Computed values

Calculations on BaCoP [P4/nmm] with r2SCAN+rVV10 yield a worst-axis resistivity scaling figure of merit ρ_0 × λ of 57.5 ×10⁻¹⁶ Ω m².
With r2SCAN meta-GGA, we obtain for NiRu5Zr6 [Immm] a nearest-neighbour Zr–Ni distance of 2.81 Å and a nearest-neighbour Zr–Ru distance of 2.81 Å.
Calculations on As2MgS4 [C2/m] with r2SCAN+rVV10 yield an average Bader volume of Mg of 5.6 Å³, an average Bader volume of As of 18.2 Å³ and an average Bader volume of S of 27.4 Å³.
Calculations on Ru-99 Moessbauer spectrometry of HfRuSc [Amm2] with r2SCAN meta-GGA yield a ⟨δ⟩ relative to Ru metal of -0.04 mm/s.
Calculations on BaO4SiSr [P2_12_12_1] with r2SCAN meta-GGA yield a one-dimensional rms displacement of Ba atoms at 298 K of 0.084 Å, a one-dimensional rms displacement of Sr atoms at 298 K of 0.081 Å, a one-dimensional rms displacement of Si atoms at 298 K of 0.068 Å and a one-dimensional rms displacement of O atoms at 298 K of 0.100 Å.
Calculations on AsHfRh [Pnma] with r2SCAN meta-GGA yield a bulk modulus K of 196 GPa.
With BEEF-vdW, we obtain for La3Te2O [C2/m] a density of states within about 0.4 eV of the Fermi energy of 0.599 states/eV per atom.
Calculations on the Mo6V (10-11) surface [R-3m] (7.5 Å thin film) with r2SCAN meta-GGA yield a specific surface energy of 3.39 J/m^2.
With HSE06 hybrid DFT, we obtain for Ba4MgS5 [R-3m] (at the lattice parameters of Ba4MgSe5) a theoretical band-gap energy of 3.15 eV.
With r2SCAN+U, we obtain for B6InMnO18Sr6 [P-1] (temp. 300 K) a lattice contribution to the thermal conductivity along a within one grain of size 100 nm of 1.9 W/mK, a lattice thermal conductivity along the b axis within a single 100 nm grain of 1.9 W/mK and a κ_L ∥ c (within one 100 nm grain) of 1.8 W/mK.
Calculations on KLaSiSe4 [P21] with r2SCAN+rVV10 yield an ω_max of 475 cm^-1, an ω_LO,max at Γ of 473 cm^-1, a mean vibrational frequency of 158 cm^-1, a Debye characteristic temperature from the first moment of the phonon spectrum of 303 K, a largest phonon band gap of 174 cm^-1 and an energy of zero-point lattice vibrations of 29.3 meV per atom.
With r2SCAN+rVV10, we obtain for AgAl2CuTe4 [I-4] a principal component of the electric field gradient at the silver site of 0.82 ×10²¹ V/m², an asymmetry parameter η of the Ag EFG tensor of 0.00, a principal component of the electric field gradient at the copper site of 1.01 ×10²¹ V/m², an asymmetry parameter η of the Cu EFG tensor of 0.00, a Cu quadrupolar coupling magnitude of 5.39 MHz and a highest Cu NQR frequency of 2.69 MHz.
With r2SCAN meta-GGA, we obtain for Ca2Pd2Si [C2/c] a Pd quadrupolar coupling magnitude of 214 MHz, a highest Pd NQR frequency of 59.2 MHz, a principal component of the electric field gradient at the silicon site of -1.84 ×10²¹ V/m² and an asymmetry parameter η of the Si EFG tensor of 0.03.
Calculations on As3LiO8 [C2/m] (+3% equibiaxial strain in (001), other strain components zero) with DFT (PBEsol) (remark: doubtful: two programs disagree under PBEsol) yield a strain-induced change in total energy of 14.41 meV per atom.
Calculations on Al2Pt4Y3 [C2/m] with r2SCAN meta-GGA yield a worst-axis resistivity scaling figure of merit ρ_0 × λ of 27.8 ×10⁻¹⁶ Ω m².
Calculations on AgNbO6Te [P-31c] with r2SCAN meta-GGA yield a principal component of the electric field gradient at the silver site of 0.25 ×10²¹ V/m², an asymmetry parameter η of the Ag EFG tensor of 0.00, a principal component of the electric field gradient at the niobium site of 6.68 ×10²¹ V/m², an asymmetry parameter η of the Nb EFG tensor of 0.00, a Nb quadrupolar coupling magnitude of 51.7 MHz and a highest Nb NQR frequency of 8.62 MHz.